DFT results

tetragonal Ti2NbGe2 (space group P4/mbm, tetragonal) was studied in DFT-PBEsol, where its unit-cell volume equals 157.8 Å³ and its number of formula units Z equals 2.
Au4Co3IrTe8 (space group R-3m) was studied in DFT-PBEsol, where its unit-cell volume (hexagonal axes) equals 1170 Å³ and its number of formula units Z equals 3.
tetragonal Ti3Zn2Al (space group P4/mmm, tetragonal) was studied in vdW-DF3-opt2, where its unit-cell volume equals 91.79 Å³, its number of formula units Z equals 1 and its volume per atom equals 15.30 Å³.
Within r2SCAN+U+rVV10, rhombohedral Cd2In2Se5 (space group R3m, rhombohedral) is found to have a unit-cell volume (hexagonal axes) of 2983 Å³ and a number of atoms in the cell of 108.
Within DFT-r2SCAN, monoclinic Be9BO9N (space group Cm, monoclinic) is found to have a unit-cell volume (Z = 2) of 272.0 Å³ and a volume per atom of 6.800 Å³.
Within HSEsol, monoclinic AgGe2P3 (space group Cm, monoclinic) is found to have a unit-cell volume (12 atoms) of 244.1 Å³.
Within DFT-PBE, PtCuAl4 (space group I422) is found to have a unit-cell volume (12 atoms) of 187.9 Å³ and a volume per atom of 15.66 Å³.
Within rigid-ion Morse (force field), monoclinic Sc2TiSiO7 (space group Cm, monoclinic) is found to have a unit-cell volume (Z = 2) of 274.6 Å³.
skippenite (Bi2Se2Te) (space group R-3m, rhombohedral) was studied in PET-OMat-S+D3(BJ) (machine-learned potential), where its unit-cell volume (hexagonal axes, 15 atoms) equals 452.2 Å³.
cubic MnCu3 (space group Pm-3m, cubic) was studied in SevenNet-l3i5 (machine-learned potential) (remark: not the ground state), where its unit-cell volume equals 50.26 Å³ and its number of formula units Z equals 1.
tetragonal Mg2HgN2 (space group I4/mmm, tetragonal) was studied in DFT-r2SCAN, where its unit-cell volume (10 atoms) equals 129.3 Å³.
Sr2VReS6 (space group Fm-3m) was studied in DFT-PBEsol, where its unit-cell volume (Z = 4) equals 803.2 Å³.
trigonal InGaSb2 (space group P3m1, trigonal) was studied in DFT-PBE, where its unit-cell volume equals 134.8 Å³ and its number of formula units Z equals 1.
rhombohedral AuAg (space group R-3m, rhombohedral) was studied in PET-OMat-S (machine-learned potential), where its unit-cell volume (hexagonal axes, 6 atoms) equals 107.0 Å³.
α-ThC2 (space group C2/c) was studied in r2SCAN-L, where its unit-cell volume (12 atoms) equals 187.7 Å³.
trigonal Ti3Ta3Al2C4 (space group P3m1, trigonal) was studied in DFT-PBE, where its unit-cell volume (12 atoms) equals 156.0 Å³ and its volume per atom equals 13.00 Å³.
Within DFT-PBEsol, rhombohedral Hg4SSeTe2 (space group R3m, rhombohedral) is found to have a unit-cell volume (hexagonal axes) of 740.8 Å³ and a number of atoms in the cell of 24.
Within PET-MAD-S 1.6 (machine-learned potential), tetragonal aluminium antimonide (space group P42/mnm, tetragonal) is found to have a unit-cell volume (8 atoms) of 247.4 Å³ and a volume per atom of 30.92 Å³.
Within DFT-PBEsol, HfZrWC3 (space group P3m1) is found to have a unit-cell volume of 69.54 Å³, a number of atoms in the cell of 6 and a volume per atom of 11.59 Å³.
SrGaSi (space group P-6m2) was studied in DFT-r2SCAN, where its unit-cell volume (3 atoms) equals 71.58 Å³ and its volume per atom equals 23.86 Å³.
monoclinic ZnTiSb2O6 (space group P21/c, monoclinic) was studied in r2SCAN+rVV10, where its unit-cell volume equals 236.4 Å³, its number of atoms in the cell equals 20 and its volume per atom equals 11.82 Å³.
tetragonal NaYBiI (space group P4/mmm, tetragonal) was studied in MACE-MPA-0 (machine-learned potential), where its unit-cell volume (4 atoms) equals 131.7 Å³.
Within DFT-PBEsol, monoclinic CoFeTiO5 (space group Cm, monoclinic) is found to have a unit-cell volume (Z = 4) of 320.3 Å³.
triclinic Hf32O15N32 (space group P1, triclinic) was studied in DFT-r2SCAN, where its unit-cell volume equals 1013 Å³, its number of formula units Z equals 1 and its volume per atom equals 12.82 Å³.